Calculated properties

Q: What does PBEsol give for Ba2MgCdAu4Zn2 (C222)?
A: The mean separation ⟨d⟩ between cadmium and its 4 closest neighbors is 2.766 angstrom.

Task: estimate the r2SCAN result for CdHg3SSeTe2 (Amm2).
Answer: mean separation ⟨d⟩ between cadmium and its 4 closest neighbors 2.719 angstrom